DFT results

* GeH2Se (Cm): vdW-DF3-opt2 unit-cell volume (Z = 2) 169.8 Å³
* Tl4Br3Cl (P4/mmm): r²SCAN+rVV10 unit cell volume 238.8 Å³, number of atoms in the cell 8, volume per atom 29.85 Å³
* indium monotelluride (R3m): LDA unit cell volume (hexagonal axes) 399.7 Å³, number of formula units Z 6
* CrFeGe2Y (I-4m2): r2SCAN conventional cell volume (10 atoms) 169.2 Å³, volume per atom 16.92 Å³
* AlInN2 (P3m1): r²SCAN+rVV10 unit cell volume 51.45 Å³, number of formula units Z 1
* Bi7O24PrTi6 (P1): r2SCAN cell volume V (Z = 1) 489.8 Å³, volume per atom 12.89 Å³
* Y3CuAg2In3 (P-62m): r2SCAN unit cell volume (Z = 1) 201.2 Å³
* BaLa3Pd (I4mm): PBEsol cell volume 370.6 Å³, number of formula units Z 2
* zirconium nitride (Immm): PBEsol unit cell volume 47.23 Å³, number of atoms in the cell 4, volume per atom 11.81 Å³
* C4Hf2NNbTi2 (Imm2): r2SCAN conventional cell volume (20 atoms) 224.3 Å³
* CuZn2Te3 (Cmc21): PBE unit cell volume 674.9 Å³, number of atoms in the cell 24, volume per atom 28.12 Å³
* Cu12NbTi2 (I4/m): PET-OMat-S (machine-learned potential) cell volume 385.3 Å³, number of formula units Z 2
* Al3Ge2MnY3 (P-62m): LDA cell volume 166.4 Å³, number of atoms in the cell 9
* Sc2Hf3Zn2 (R3m): r2SCAN volume of the unit cell (hexagonal axes) 425.7 Å³, number of formula units Z 3
* MgSrZn3 (I-4m2): PET-MAD-S 1.6 (machine-learned potential) unit cell volume 217.4 Å³, number of atoms in the cell 10
* Ca2H2S3 (P-3m1): r2SCAN unit cell volume (7 atoms) 145.2 Å³
* ZrTi5O8 (Cmmm): PBEsol unit cell volume (28 atoms) 284.1 Å³, volume per atom 10.15 Å³
* Al7Au4Sc3 (C2/m): r2SCAN volume of the unit cell 496.7 Å³, number of formula units Z 2
* C6Hf5Zr (C2/m): PW91 unit cell volume 304.2 Å³, number of atoms in the cell 24
* Cr3O11Rb4 (Cm): r2SCAN unit-cell volume 633.6 Å³, number of formula units Z 2
* Co2Ge3Ir5Si (P3m1): PBEsol unit-cell volume 155.8 Å³, number of formula units Z 1, volume per atom 14.16 Å³
* coloradoite (mercury telluride): PET-MAD-S 1.6 (machine-learned potential) unit-cell volume (Z = 4) 284.8 Å³, volume per atom 35.60 Å³
* hafnium titanate (P21212): MACE-MPA-0+D3(BJ) (machine-learned potential) unit-cell volume 135.6 Å³, number of atoms in the cell 12, volume per atom 11.30 Å³
* Cs2TlAsBr6 (Fm-3m): r2SCAN cell volume V (40 atoms) 1522 Å³
* Hf3Fe2Ni (P4/mmm): PBEsol volume of the conventional unit cell (Z = 1) 90.50 Å³
* La2Ni2Y (Cmmm): PBEsol unit cell volume 237.5 Å³, number of atoms in the cell 10
* Ir3Mg13 (R-3c): r2SCAN cell volume (hexagonal axes) 1866 Å³, number of atoms in the cell 96
* Hf5NSi3 (P63/mcm): r2SCAN volume of the unit cell 291.1 Å³, number of formula units Z 2
* C6Ti5V (C2/m): PBEsol volume of the unit cell (Z = 2) 232.4 Å³
* IrNSiSr (P4/nmm): r2SCAN volume of the unit cell 135.6 Å³, number of formula units Z 2
* Ag3As6Ge5 (I-4): r2SCAN cell volume 1234 Å³, number of atoms in the cell 56
* Cd3MgS3Se (Pmm2): HSE06 cell volume 204.6 Å³, number of formula units Z 1, volume per atom 25.58 Å³